crystal & space group & case & theory & P-wave modulus (AMSET input) [GPa] \\
\hline
orthorhombic RbCuHfSe3 (rubidium copper hafnium selenide) & Cmcm, No. 63 & temperature: 600, bands: hse06, carriers: electrons, doping: 19 & strained cells' stresses (r2SCAN) & 71 \\